Simulation summary

CrFeRhGe [F-43m] by hybrid DFT (HSE06) (remark: doubtful: the run may have ended in a false, metastable or unconverged electronic or spin state; other calculations of this phase find no net moment) -> magnetic moment 5.25 μB/formula unit
monoclinic CrV2O7 [C2/m, no. 12] by DFT (r2SCAN) (remark: the magnetic order is undecided) -> total spin moment 2.0 μB/formula unit
CsCl-type MnPd by DFT-PBEsol (remark: not the ground state) -> total spin moment 4.37 μB/formula unit
Nb2Cr4Ga3C3 [C2/c] by DFT (r2SCAN) -> total spin moment 0.00 μB/formula unit
InRhIrO6 [P-31c] by DFT (r2SCAN) -> total magnetic moment per formula unit 3.00 μB
trigonal Sc3SbO6 [P-3, no. 147] by r²SCAN+D4 -> total magnetic moment per formula unit 0.00 μB
orthorhombic Mn3IrSi [P2_12_12_1, no. 19] by DFT-PBE -> total magnetic moment per formula unit 0.01 μB
orthorhombic Zr2TiGa2 [Immm, no. 71] by DFT (r2SCAN) -> total magnetic moment per formula unit 0.00 μB
orthorhombic SrFeAsO [Cmc2_1, no. 36] by DFT (r2SCAN) -> magnetic moment 0.00 μB/formula unit
rhombohedral PtNiF2 [R-3m, no. 166] by PBEsol+SOC -> total magnetic moment 2.02 μB/formula unit
rhombohedral HgTiO3 [R-3, no. 148] by hybrid DFT (HSE06) -> total spin moment per formula unit 0.00 μB
tetragonal TaZn2Ga [P4/mmm, no. 123] by DFT (r2SCAN) -> magnetic moment 0.00 μB per formula unit
NiGa2Se4 [P-3m1] by r²SCAN+rVV10 -> net moment 0.00 μB/formula unit
Ba2Rh3O9 [I23] by DFT (r2SCAN) -> net moment 5.00 μB per formula unit
rhombohedral Ti2FeCoSb2 [R3m, no. 160] by DFT (r2SCAN) (remark: doubtful) -> magnetic moment 0.99 μB/formula unit
monoclinic CsNa7Ni2O6 [C2/m, no. 12] by PBE+U -> magnetic moment 0.00 μB/formula unit
TlErZnS3 [R-3m] by r²SCAN+rVV10 (remark: 4f moments left out) -> total magnetic moment 0.00 μB per formula unit
monoclinic Na2Sc2B2TeO10 [P2_1/c, no. 14] by DFT (r2SCAN) -> total magnetic moment per formula unit 0.00 μB
orthorhombic Ta2NbTiS8 [Pmm2, no. 25] by HSE03 (remark: another spin order may be lower) -> magnetic moment per formula unit 1.27 μB
B2 CoAl [Pm-3m] by BEEF-vdW -> magnetic moment 0.00 μB/formula unit
Li3SrPd [P-1] by DFT (r2SCAN) -> total spin moment 0.00 μB per formula unit
tetragonal AgBi2 [I4/mcm, no. 140] by DFT (r2SCAN) -> net moment per formula unit 0.00 μB
orthorhombic GdSi [Pnma, no. 62] by HLE17 (remark: other calculations of this phase find no net moment) -> magnetic moment 7.49 μB/formula unit
Ca2NiPd3 [R-3m] by DFT (r2SCAN) -> net magnetic moment 0.27 μB/formula unit
tetragonal ScGa3(NO2)4(NO3)16 [I-4, no. 82] by HSE06+D3 -> total magnetic moment 0.00 μB/formula unit
ScHfIrCo [F-43m] by AM05 -> total spin moment per formula unit 0.00 μB
Ta6VFe [Pmmm] by DFT-PBEsol -> magnetic moment 0.14 μB per formula unit
Y2Pd6B [P4/mmm] by DFT (r2SCAN) -> net moment 0.00 μB/formula unit
tetragonal BaSr4Ti5O15 [P4/mmm, no. 123] by hybrid DFT (HSE06) -> net moment 0.00 μB per formula unit
tetragonal Ta4Ru3Pd2 [I4/mmm, no. 139] by DFT (r2SCAN) -> total magnetic moment 0.00 μB per formula unit
orthorhombic Fe3C2 [Pnma, no. 62] by DFT (r2SCAN) (remark: another spin order may be lower) -> magnetic moment 5.22 μB per formula unit
tetragonal Ruddlesden–Popper Ca3Mn2O7 by r²SCAN+rVV10 (remark: not the ground state) -> magnetic moment 6.04 μB/formula unit